Q: What does r2SCAN meta-GGA give for tetragonal Hf3Ni4As4 (I-42m)?
A: The conduction-band effective mass parallel to the ab plane is 0.44 m_e and the electron effective mass along [001] is 2.2 m_e.